Calculated properties

When Ti₈TaW₁₁N₂₀ (No. 6) is calculated with r²SCAN, the volume of the conventional unit cell is 395.6 Å³, the number of formula units Z is 1 and the volume per atom is 9.890 Å³.

When ZrAu5Sb (P4/mmm) is calculated with rev-vdW-DF2, the volume of the conventional unit cell is 145.5 Å³ and the number of atoms in the cell is 7.

We ran LDA on CsRbSnF₆ (No. 156) and found that its volume of the conventional unit cell is 149.4 Å³ and its number of atoms in the cell is 9.

We ran r2SCAN+rVV10 on Sr₂Cr(BO₃)₂ (No. 12) and found that its volume of the conventional unit cell (Z = 2) is 252.6 Å³.